Formula, Space group, Functional, Result
Co1 Mo3, #223, r2SCAN meta-GGA, volume of the unit cell 116.1 Å³; number of formula units Z 2
Ge, #63, DFT (PBEsol), cell volume V 589.7 Å³; number of atoms in the cell 24
Co1 Ge1 Ti1, #194, BEEF-vdW, cell volume 81.22 Å³; number of atoms in the cell 6; volume per atom 13.54 Å³
TaCoAl2, P4/mmm, DFT (PBEsol), cell volume V (Z = 1) 54.90 Å³
Co4 Cr2 Ge1 Te1, #123, DFT (PBE), cell volume V 102.6 Å³; number of formula units Z 1
Ba5 Sc1 Se6, #12, r2SCAN+rVV10, cell volume 781.7 Å³; number of formula units Z 2; volume per atom 32.57 Å³
S3 Se1 Te1 Zn5, #160, DFT-LDA, "unit cell volume (hexagonal axes, 30 atoms) 628.7 Å³; volume per atom 20.96 Å³"
TaNbNi, Cmmm, N12, cell volume V (Z = 4) 181.9 Å³; volume per atom 15.16 Å³
Ge1 Si1 V1, #107, DFT (PBEsol), unit cell volume (Z = 2) 80.32 Å³
Al1 Ir4 Ti5, #123, DFT (PBEsol), volume of the unit cell (10 atoms) 148.5 Å³
Ga1 K1 Se2, #122, r2SCAN+D3(BJ), conventional cell volume (Z = 4) 448.7 Å³; volume per atom 28.04 Å³
Ti4Cu9Ag3, Pm-3m, EAM (force field), cell volume V (Z = 1) 233.9 Å³